Computed values

Mg2NbO3 [P-3m1]
functional: DFT (PBEsol)
volume of the unit cell (6 atoms): 57.85 Å³

Ba3NiScSiO4 [P4/nmm]
functional: r2SCAN+rVV10
volume of the conventional unit cell: 365.8 Å³
number of atoms in the cell: 20
volume per atom: 18.29 Å³

Cs2Al2SiAs4 [P42/mcm]
functional: r2SCAN+rVV10
unit cell volume (18 atoms): 510.1 Å³

YHF [F-43m]
functional: DFT (r2SCAN)
unit cell volume (Z = 4): 156.8 Å³